First-principles data

## NaLiGa2Se4 in I-4, #82
LDA results
conventional cell volume: 383.6 Å³
number of atoms in the cell: 16

## CaHgSe2 in Pmn21
r2SCAN+rVV10 results
unit cell volume (Z = 2): 253.5 Å³
volume per atom: 31.69 Å³

## In2Al2PAs3 in Pmm2
PET-MAD-S 1.6 (machine-learned potential) results
volume of the unit cell: 198.8 Å³
number of atoms in the cell: 8
volume per atom: 24.85 Å³

## LaAc3O6 in P-3m1, #164
HSE06 results
volume of the conventional unit cell (20 atoms): 355.0 Å³

## LaAu in Pnma, #62
revPBE+D3 results
unit cell volume: 211.0 Å³
number of atoms in the cell: 8
volume per atom: 26.38 Å³

## Ga6PAs5 in Cm, #8
PET-OMat-S+D3(BJ) (machine-learned potential) results
unit cell volume: 539.1 Å³
number of atoms in the cell: 24
volume per atom: 22.46 Å³

## Nb2RuPt in P4/mmm, #123
GGA-PBEsol results
cell volume (Z = 1): 62.60 Å³
volume per atom: 15.65 Å³

## Sc2O3 in C2/m, #12
r²SCAN results
cell volume V (20 atoms): 240.5 Å³